Q: What does r2SCAN meta-GGA give for the sodium aluminum phosphide Na3AlP2 (space group Ibam)?
A: The cell volume is 535.4 Å³, the number of formula units Z is 4 and the volume per atom is 22.31 Å³.

Q: What does DFT (PBEsol) give for the zirconium titanium silicide ZrTi3Si4 (space group P21/m)?
A: The unit cell volume is 244.2 Å³ and the number of atoms in the cell is 16.

Task: estimate the DFT (PBEsol) result for Ba2MgZn2 (space group P4/mbm).
Answer: conventional cell volume (10 atoms) 309.9 Å³

Q: What does DFT (PBEsol) give for NiCu intermetallic (space group Cmmm)?
A: The conventional cell volume is 43.58 Å³ and the number of formula units Z is 2.

Task: estimate the vdW-DF3-opt2 result for PtTe2 (space group P21/c).
Answer: volume of the conventional unit cell (6 atoms) 151.6 Å³ and volume per atom 25.27 Å³

Q: What does PET-OMAD-S (machine-learned potential) give for Cd4ZnSTe4 (space group R3m)?
A: The conventional cell volume (hexagonal axes) is 929.0 Å³ and the number of atoms in the cell is 30.

Q: What does r2SCAN meta-GGA give for the hafnium tin oxide HfSn3O8 (space group Cmmm)?
A: The conventional cell volume is 293.5 Å³, the number of atoms in the cell is 24 and the volume per atom is 12.23 Å³.

Task: estimate the MACE-MPA-0 (a learned potential that was trained on PBE), at its own relaxed structure and not DFT's result for D022 NbAl3.
Answer: conventional cell volume (Z = 2) 123.8 Å³

Q: What does optB86b-vdW give for Rb2InBrCl2 (space group Immm)?
A: The volume of the unit cell (12 atoms) is 426.7 Å³.

Task: estimate the r2SCAN meta-GGA result for the magnesium zinc thallium fluoride MgZnTl2F6 (space group Fm-3m).
Answer: volume of the unit cell (40 atoms) 551.3 Å³

Task: estimate the MACE-MPA-0+D3(BJ) (machine-learned potential) result for GaAl4N2P3 (space group I-4m2).
Answer: volume of the unit cell 308.1 Å³ and number of formula units Z 2

Q: What does r2SCAN meta-GGA give for tetragonal rutile VO2?
A: The unit cell volume is 58.34 Å³ and the number of atoms in the cell is 6.